When lithium titanium pyrophosphate [P2$_1$] is calculated with r2SCAN+U, the C$_{46}$ is -14.7 GPa. We ran r²SCAN on Ag$_2$BaO$_3$ [Pmmn] and found that its intraband plasma frequency is 3.72 eV, its square root of the mean-square Fermi velocity is 6.03 ×10⁵ m/s, its product of resistivity and mean free path is 22.4 ×10⁻¹⁶ Ω m², its min. plasma freq. is 0.29 eV, its Drude plasma energy (maximum over directions) is 6.40 eV and its ρ$_{0λ}$ along the best axis is 7.60 ×10⁻¹⁶ Ω m². We ran r²SCAN on Au$_7$CaIn$_2$Si$_2$ [C2/m] and found that its zz component of the Ca electric-field-gradient tensor in its principal axis system is -0.96 ×10²¹ V/m², its calcium electric field gradient (EFG) asymmetry parameter is 0.11, its magnitude of C$_Q$(Ca) is 0.943 MHz, its highest ν$_{NQR}$(Ca) is 0.202 MHz, its zz component of the In electric-field-gradient tensor in its principal axis system is -17.6 ×10²¹ V/m² and its indium electric field gradient (EFG) asymmetry parameter is 0.16. We ran r²SCAN on brannerite-type zinc metavanadate and found that its mean polar LO phonon energy is 63 meV. We ran r2SCAN+U on CrUO4 [Pbcn] and found that its C$_{11}$ is 254 GPa, its C$_{12}$ is 163 GPa, its C$_{13}$ is 149 GPa, its C$_{22}$ is 308 GPa, its C$_{23}$ is 149 GPa and its C$_{33}$ is 272 GPa. When AsSe$_2$ [C2/m] is calculated with r2SCAN with spin–orbit coupling (remark: The undoped crystal's own electrons and holes change the coefficient by 10 μV/K or more up to 10¹⁹ per cm³ at 900 K, and the second set's often at heavier doping and lower temperature too. Those values hang on the gap, and on giving electrons and holes the same relaxation time. r2SCAN usually makes a gap too narrow. HSE06 gives these bands a gap of 1.08 eV), the relaxation-time-normalized electrical conductivity of the undoped crystal along its most conductive axis at 600 K is 0.015 ×10¹⁸ per Ω m s, the relaxation-time-normalized electrical conductivity of the undoped crystal along its most conductive axis at 900 K is 0.29 ×10¹⁸ per Ω m s, the relaxation-time-normalized conductivity at 600 K (undoped, second-highest principal value) is 0.0078 ×10¹⁸ per Ω m s, the relaxation-time-normalized conductivity at 900 K (undoped, second-highest principal value) is 0.15 ×10¹⁸ per Ω m s, the smallest principal value of intrinsic σ/τ at 600 K is 0.0023 ×10¹⁸ per Ω m s and the smallest principal value of intrinsic σ/τ at 900 K is 0.051 ×10¹⁸ per Ω m s. When Ge$_2$Mn$_3$Nb$_3$Si [P$\bar{6}$2m] is calculated with r²SCAN, the Nb 4d PDOS at E$_F$ (states/eV/Nb atom) is 0.81, the Mn 3d PDOS at E$_F$ (states/eV/Mn atom) is 0.53, the Ge 4s PDOS at E$_F$ (states/eV/Ge atom) is 0.005, the Ge 4p PDOS at E$_F$ (states/eV/Ge atom) is 0.095 and the Si 3p PDOS at E$_F$ (states/eV/Si atom) is 0.079. We ran r2SCAN+rVV10 on SiYAlO$_x$N$_y$ glass (Si:Y:Al = 58:37:5, O:N = 56:44) (remark: a learned potential made the glass; this method failed its lab check; its conductivities tend to be low) and found that its harmonic Allen-Feldman heat conductivity at 300 K is 0.854 W/m·K and its thermal diffusivity D at T = 300 K is 0.399 mm²/s. We ran r²SCAN on C$_3$Nb$_4$Si$_3$Ta$_2$ [C2/c] and found that its calculated electronic band gap E$_g$ with SOC included is 0.00 eV. When La$_6$MgNi$_2$ [Immm] is calculated with r²SCAN, the atomic volume is 30.0 Å³/atom. When the (10-13) surface of BaBeSi [P63/mmc] is calculated with r2SCAN+rVV10, the E$_{surf}$ is 0.92 J/m2. We ran r²SCAN on CaZrGeO5 [C2/c] and found that its calculated bandgap energy is 4.53 eV. When Co$_2$Y [P6/mmm] is calculated with r²SCAN, the average Bader volume per Y atom is 15.4 Å^3 and the average Bader volume per Co atom is 18.7 Å^3. When ClScTe [Pmmn] is calculated with r2SCAN+rVV10, the convex hull distance ΔE$_{hull}$ is 42 meV/atom, the cohesive energy is 4.55 eV/atom, the ρ$_{calc}$ is 4.03 g/cc and the formation energy with SOC is -1.869 eV/atom. We ran r²SCAN on Cr$_2$IrV$_8$ [C2/m] and found that its optical absorption per unit volume of a small spherical particle in water between 400 and 700 nm is 9.3 μm²/μm³ and its optical absorption per unit volume of a small spherical particle in water between 700 and 1350 nm is 3.6 μm²/μm³. When electrons in the conduction band of Cs$_2$Se$_4$Si [C2/m] is calculated with HSE06 with spin–orbit coupling, the S at carrier concentration 1e+18 cm⁻³ and T = 300 K is -586 μV K⁻¹, the S at carrier concentration 1e+19 cm⁻³ and T = 300 K is -388 μV K⁻¹, the S at carrier concentration 1e+20 cm⁻³ and T = 300 K is -194 μV K⁻¹ and the S at carrier concentration 1e+21 cm⁻³ and T = 300 K is -37 μV K⁻¹. When ordered Sc$_{0.5}$In$_{0.5}$ZrN$_2$ [Cmmm] is calculated with optB88-vdW, the atomic volume is 12.2 Å³/atom. When Tl2YBiS4 [P2/m] is calculated with HSE, the calculated lowest direct bandgap is 1.836 eV. We ran HLE16 on barium zirconium sulfide [Cmmm] and found that its calculated bandgap energy is 1.05 eV. When BaZrS3 (perovskite, Pnma) is measured, the band gap is 1.73 eV (direct, UV-Vis and photoluminescence). We ran r²SCAN on Hf3Cu [Pm-3n] and found that its optical absorption per unit volume of a small spherical particle in water between 400 and 700 nm is 15 μm²/μm³ and its optical absorption per unit volume of a small spherical particle in water between 700 and 1350 nm is 3.8 μm²/μm³. When CoFeIr$_2$Mg$_2$Ta$_2$ [P$\bar{4}$m2] is calculated with r2SCAN with spin–orbit coupling, the Ta orbital magnetic moment (spin quantization axis along c) is -0.012 μ_B, the Co orbital magnetic moment (spin quantization axis along c) is 0.053 μ_B and the Co orbital magnetic moment (spin quantization axis along a) is 0.050 μ_B. We ran r²SCAN on benitoite-type BaO$_9$Si$_3$Sn (for T = 600 K) and found that its lattice thermal conductivity κ$_L$ in the a direction is 1.6 W/m·K, its κ$_L$,b is 1.6 W/m·K and its lattice part of the thermal conductivity along c is 2.5 W/m·K. When Ni$_9$SbTi$_2$ [P4/mmm] is calculated with r²SCAN, the worst-axis resistivity scaling figure of merit ρ$_0$ × λ is 51.1 ×10⁻¹⁶ Ω m². We ran r2SCAN+SOC on the (100) surface of BaPd2Ag4 [I4/mmm] (7.0 Å film) (remark: doubtful: it includes the strain energy of another functional's geometry) and found that its E$_{surf}$ is 0.82 J/m2. When the (100) surface of CoPtNi2 [I-4m2] (3.6 Å film) is calculated with PBEsol+DMFT, the highest long-lived on-site d-electron moment in the paramagnetic (PM) phase is 1.872 μ_B and the max. d-shell μ$_{inst}$ is 1.977 μ_B. When Y3Ru2Ga [P4/mmm] is calculated with r²SCAN, the position of the reflectivity dip is 530 nm and the dip reflectivity R$_{dip}$ is 44 %. When SrBi2Cu2O4Se2 [I4/mmm] is calculated with r2SCAN+rVV10, the position of the reflectivity dip is 430 nm and the dip reflectivity R$_{dip}$ is 14 %. We ran r²SCAN on Yb2Ge [Pnma] and found that its mean atoms-in-molecules (AIM) charge on Yb is 1.15 e and its mean atoms-in-molecules (AIM) charge on Ge is -2.30 e. We ran HSE on diffusion of aluminum-site magnesium via aluminum vacancies in wurtzite aluminum nitride [P6$_3$mc] (q=-4) (remark: The guest and the vacancy have formal charges of one sign, so they may repel, and be kept together only by the definition) and found that its migration barrier within the (0 0 1) plane is 2.39 eV and its highest transition state energy for dopant hopping is 1.50 eV. We ran r2SCAN+rVV10 on P4/nmm HfSiS(001) on R-3m KErS2(10-14) and found that its shortest interatomic distance across the interface is 3.09 angstrom and its interface dipole is 0.295 eV. When Cr$_2$K$_2$S$_6$Ti [C2/m] is calculated with r²SCAN, the calculated min. direct gap is 1.21 eV. When Ag$_2$Se$_3$Si [P2$_1$/c] ([010] axis strained by -3.6%, remaining dimensions unchanged) is calculated with r²SCAN, the lowest Γ-point phonon frequency excluding acoustic modes (imaginary reported as negative) is 21.51 cm^-1.